Computed values

When Ba₂HfS₄ (I4/mmm) is calculated with HSE06 hybrid DFT (remark: or more), the maximum eigenvalue of the electron effective mass tensor at the HSE06 level is 50 mₑ.